Simulation summary

We ran r2SCAN on face-centered cubic gold and found that its conventional cell volume is 70.29 Å³ and its number of atoms in the cell is 4.

When Ge5Si9 [Imm2] is calculated with PET-OMat-S (machine-learned potential), the unit cell volume is 602.1 Å³ and the number of formula units Z is 2.

When the Nb-W compound NbW [Pm-3m] is calculated with PBE, the unit-cell volume (Z = 1) is 33.99 Å³.

When Sr4SnSiO8 [F222] is calculated with mBEEF, the unit-cell volume is 939.9 Å³ and the number of formula units Z is 4.

We ran PBEsol on ordered In0.25Ga0.5Al0.25P [Cm] and found that its cell volume is 342.9 Å³ and its number of atoms in the cell is 16.

When the Ir-Fe-Al compound Ir2FeAl [Fm-3m] is calculated with r2SCAN, the unit cell volume is 216.5 Å³ and the number of atoms in the cell is 16.

We ran MACE-MPA-0 (machine-learned potential) on stishovite (silica) [P42/mnm] and found that its unit cell volume (Z = 2) is 48.73 Å³ and its volume per atom is 8.122 Å³.

We ran r2SCAN on the titanium nitride Ti19N21 [Cm] and found that its unit cell volume is 1578 Å³, its number of formula units Z is 4 and its volume per atom is 9.860 Å³.

We ran revPBE on alpha-titanium and found that its cell volume (2 atoms) is 35.42 Å³.

When BiSbS3 [P21/m] is calculated with PBE+D3(BJ), the conventional cell volume is 247.9 Å³ and the number of atoms in the cell is 10.

When C36H44 [P-1] is calculated with r²SCAN+rVV10, the unit-cell volume is 636.8 Å³ and the number of formula units Z is 1.

When Zr2Se [P63/mmc] is calculated with GFN1-xTB (tight binding) (remark: doubtful: it relaxed to a cell whose proportions differ from the given one's by over 8%), the unit cell volume is 160.8 Å³ and the number of formula units Z is 2.

When the Mo-Ni-Ag compound Mo2NiAg [Pmm2] is calculated with PBEsol, the conventional cell volume (4 atoms) is 57.56 Å³.

We ran r²SCAN+rVV10 on KLiLa2O4 [Pmc21] and found that its cell volume is 265.9 Å³ and its number of formula units Z is 2.

When CuCdPb2O4 [P4mm] is calculated with r²SCAN+rVV10, the unit cell volume is 125.5 Å³, the number of formula units Z is 1 and the volume per atom is 15.69 Å³.

When ordered Hf0.5Ti0.5Se2 [C2/m] is calculated with r²SCAN+rVV10, the unit cell volume is 284.4 Å³, the number of atoms in the cell is 12 and the volume per atom is 23.70 Å³.